First-principles data

## Cl8H2NpRb (P-1)
r2SCAN+rVV10 results
m_e*: 11.00 m₀

## Br2Cl4TeTl2 (I4/mmm)
r²SCAN results
m_e*: 0.51 m₀

## GeO2 (Ama2)
PBEsol+D3(BJ) results
m_e*: 0.49 m₀

## BaSrSn2S4 (P2/m)
GGA-PBEsol results
m_e*: 0.26 m₀

## disilver carbonate (P2_1/m), +1% strain applied along the [001] axis
LDA results
m_e*: 0.77 m₀

## La4O22Si4Ti5 (C2/m)
r2SCAN+U results
m_e*: 2.00 m₀

## CuNi2TeO6 (P1)
r2SCAN+U results
m_e*: 4.80 m₀

## Ga6O14Sr5 (P2_1/c)
r²SCAN results
m_e*: 0.38 m₀